First-principles data

Q: What does r2SCAN0 give for K2HfF6 (#164)?
A: The computed E_gap is 10.84 eV.

Task: estimate the r²SCAN result for ZrPd6Al5 (#65).
Answer: unscreened plasma energy of the conduction electrons 4.40 eV, minimum Drude plasma frequency over polarization directions 3.15 eV, position of the lowest plasmon resonance 16.67 eV, −ε1/ε2 at 633 nm 0.25, αs (opaque sample) 39 % and visible light transmittance of a 10 nm film 27 %

Task: estimate the HSE06 with r2SCAN's spin-orbit shift result for monolayer MoSeTe stacked on monolayer WSeTe.
Answer: computed energy gap of WSeTe 1.49 eV and computed energy gap of MoSeTe 1.59 eV

Q: What does r2SCAN+rVV10 give for Rb3AuO (P63/mmc)?
A: The electron effective mass for density of states calculations is 2.1 mₑ, the effective density of states in the conduction band at 300 K is 7.7e+19 cm⁻³, the spacing of the two lowest CBs is 0.12 eV, the valence-band hole effective mass is 6.5 mₑ, the DOS effective mass m*_DOS (holes) is 10 mₑ and the effective DOS Nv (T = 300 K) is 7.9e+20 cm⁻³.

Task: estimate the r²SCAN result for Co4Ni7PtH (P4/mmm).
Answer: largest atomic magnetic moment 2.03 μB, saturation magnetisation μ_0M_s 1.07 T, absolute DOS spin polarization at EF 65 % and ferromagnetic stabilization energy relative to the lowest competing magnetic order 16 meV per magnetic atom

Task: estimate the r2SCAN+U result for Ruddlesden-Popper Sr3Cr2O7.
Answer: K/G 1.83, longitudinal speed of sound 6.91 km/s, vt 3.88 km/s, average sound velocity 4.32 km/s, Debye temp. 558 K and κph,min 1.5 W/(m K)

Q: What does r2SCAN with HSE06 band edges give for an O self-interstitial (O_{i}) in Li2GeO3 (#36)?
A: The ZPL energy for hole capture by the -1 charge state is 3.24 eV, the Franck–Condon shift for hole capture at charge -1 is 2.25 eV, the average phonon energy for hole capture in charge state -1 is 27 meV, the lower bound to the Huang-Rhys S factor for hole capture at a centre in charge state -1 is 84.6, the classical hole capture barrier (q = -1) is 0.11 eV and the free-to-bound emission peak (radiative hole capture, initial q = -1) is 0.99 eV.

Task: estimate the r²SCAN result for RhPd5In2 (#55).
Answer: ρ × λ (worst axis) 13.9 ×10⁻¹⁶ Ω m²

Task: estimate the r²SCAN result for Ta3SnB2 (#194).
Answer: abs. cross section per particle volume (small sphere in water, 400–700 nm) 13 μm²/μm³ and abs. cross section per particle volume (small sphere in water, 700–1350 nm) 5.3 μm²/μm³

Q: What does HSE give for a neutral Sb vacancy (Vac_{Sb}) (6-fold site) in KV3Sb5 (#191) (supercell of 27 atoms)?
A: The electronic density of states near the Fermi level (within about 0.4 eV) is 0.389 states/eV per atom.

Task: estimate the r2SCAN+rVV10 with HSE06 band edges result for a Ba self-interstitial (Ba_{i}) in LiBaAs (#187) (optimal growth conditions for forming the defect) (remark: further charges may be stable).
Answer: E_form at the VBM (q = +2) 1.12 eV

Q: What does r2SCAN+rVV10 give for KPdNpTe3 (#11)?
A: The Fermi-level DOS including spin-orbit effects is 0.32 per eV per atom.

Q: What does r2SCAN + SOC give for La21Mn8Si7C12 (#225)?
A: The Mn orbital moment for magnetization along the a axis is 0.003 μB.

Q: What does HSE12 give for AgCuZnSiSe4 (#82) ((100) biaxial strain, ε∥ = +1%, ε⊥ = 0)?
A: The lowest zone-center optical phonon frequency (negative if imaginary) is 53.69 cm⁻¹.

Task: estimate the r²SCAN result for SrAgGa2Al (I-4m2).
Answer: ε2^inter(3 eV) 13 and ε2^inter(5 eV) 5.2

Task: estimate the r²SCAN result for Fe3Pd2Pt (#65).
Answer: volume per atom 13.8 Å³ per atom

Q: What does r²SCAN give for Hf2PdSi2 (#12)?
A: The stiffness coefficient c11 is 265 GPa, the stiffness coefficient c12 is 148 GPa, the stiffness coefficient c13 is 98.0 GPa, the stiffness coefficient c22 is 236 GPa, the stiffness coefficient c23 is 131 GPa and the stiffness coefficient c33 is 290 GPa.

Q: What does GGA-PBEsol give for Ag3Zn (I4/mmm)?
A: The basal-plane ρλ is 8.235 10⁻¹⁶ Ω m² and the ρλ figure of merit for c-axis transport is 8.055 10⁻¹⁶ Ω m².

Q: What does r²SCAN give for ScGaO3 (#15)?
A: The mean Bader atomic volume of scandium is 8.4 Å³, the mean Bader atomic volume of gallium is 8.7 Å³ and the mean Bader atomic volume of oxygen is 13.9 Å³.

Task: estimate the r2SCAN+rVV10 result for Si0.6Al0.4OxNy glass (N/(N+O) = 0.36) (remark: a learned potential made the glass).
Answer: mass density (ρ) 2.828 g/cc, modulus of elasticity in tension 147.565 GPa, ⟨CN_cation⟩ 4.171, average bond distance 1.747 angstrom and formation energy -2.285 eV atom⁻¹

Q: What does r²SCAN give for YZn8 (I4/mmm)?
A: The D(EF) is 0.29 per eV per atom.

Q: What does r2SCAN with HSE06 band edges give for a Sb vacancy (V_{Sb}) in half-Heusler ScNiSb (optimal growth conditions for forming the defect)?
A: The E_form at the VBM (q = +1) is 3.15 eV.

Q: What does r²SCAN give for Ca2ScMgO (#123)?
A: The principal component of the electric field gradient at the oxygen site is -2.34 ×10²¹ V/m², the EFG asymmetry parameter η at the O site is 0.00, the magnitude of CQ(O) is 1.45 MHz and the highest-frequency O NQR line is 0.435 MHz.

Task: estimate the GGA-PBEsol result for Sr2SSe (R-3m).
Answer: volume per atom 28.1 Å³ per atom

Q: What does r2SCAN+rVV10 give for C12H12I3N2Sb (#2)?
A: The mh* at 22° from [10−1] is 2.2 mₑ, the mh* at 3° from [111] is 5.5 mₑ and the mh* at 11° from [01−1] is 12 mₑ.

Q: What does DFT-LDA give for C15 ZrMn2 (remark: doubtful)?
A: The magneto-crystalline anisotropy energy per atom (positive values indicate an easy axis) is 0.000 meV atom⁻¹, the magnetocrystalline anisotropy energy per unit volume (positive values favor an easy axis) is 0.000 MJ/m³ and the orbital magnetic moment μL of the most magnetic species is -0.002 μB.

Task: estimate the r²SCAN result for HfRuPdGa (#119).
Answer: PDOS(EF) of hafnium 5d orbitals per eV per atom of Hf 0.29, PDOS(EF) of ruthenium 4d orbitals per eV per atom of Ru 0.27, PDOS(EF) of palladium 4d orbitals per eV per atom of Pd 0.12, PDOS(EF) of gallium 4s orbitals per eV per atom of Ga 0.015 and PDOS(EF) of gallium 4p orbitals per eV per atom of Ga 0.19

Q: What does TM give for Zr3MoSe6 (#148)?
A: The total magnetic moment per atom is 0.16 μ_B/atom.

Task: estimate the HSE result for BaYIn2 (#123) (remark: without LO-TO splitting).
Answer: highest phonon wavenumber at q = 0 (without LO–TO splitting) 124 cm⁻¹

Q: What does DFT-LDA give for Na2LiGaI4 (#139)?
A: The hole effective mass (harmonic mean over directions) is 0.235 mₑ, the Voigt–Reuss–Hill shear modulus is 11.68 GPa, the aggregate Young's modulus Y (VRH) is 29.95 GPa, the C11 is 51.34 GPa, the C12 is 6.89 GPa and the C13 is 9.34 GPa.

Q: What does r2SCAN+D4 give for a neutral N vacancy (V_{N}) (site 3 of 4) in Ga3AlN2P2 (#1) (32-atom simulation cell, with respect to the elemental phases)?
A: The formation energy E_f is 2.50 eV.

Q: What does AM05 give for VGe2 (#139) (remark: doubtful: it includes the strain energy of another functional's geometry)?
A: The formation energy per atom is -0.23 eV atom⁻¹.